Computed values

cubic NaTaO₃ [Pm3̄m] was studied in GGA-PBE, where its volume of the conventional unit cell equals 63.02 Å³ and its number of formula units Z equals 1.

cubic BaOsO₃ was studied in r²SCAN, where its volume of the conventional unit cell equals 65.30 Å³ and its number of formula units Z equals 1.

Ca4Cu2S5O [C2/m] was studied in GGA-PBEsol, where its volume of the conventional unit cell (24 atoms) equals 451.4 Å³ and its volume per atom equals 18.81 Å³.

Within r2SCAN+U+rVV10, Na2Mn5Cl12 [P2/m] is found to have a volume of the conventional unit cell of 446.3 Å³ and a number of formula units Z of 1.

LiTaSe2 [P-6m2] was studied in PET-OMat-S+D3(BJ) (machine-learned potential), where its volume of the conventional unit cell equals 71.41 Å³, its number of formula units Z equals 1 and its volume per atom equals 17.85 Å³.

ZrTi₂VGe₂ [P4mm] was studied in optPBE-vdW, where its volume of the conventional unit cell (Z = 1) equals 101.5 Å³.

Within MACE-MPA-0 (machine-learned potential), BaSrRuTiO₆ [P4₂/mmc] is found to have a volume of the conventional unit cell of 258.0 Å³, a number of formula units Z of 2 and a volume per atom of 12.90 Å³.

VMoS₄ [P6̄m2] was studied in r2SCAN+rVV10, where its volume of the conventional unit cell (6 atoms) equals 107.2 Å³ and its volume per atom equals 17.86 Å³.